- cerium hexaboride (Pm-3m): BLYP isotropic shear modulus 119 GPa, isotropic Young's modulus 285 GPa, isotropic Poisson's ratio 0.202, elastic constant C11 451 GPa, elastic constant C12 13.8 GPa, elastic constant C13 13.8 GPa [measured: C11 508 GPa (CsCl-type), C12 16 GPa (CsCl-type)]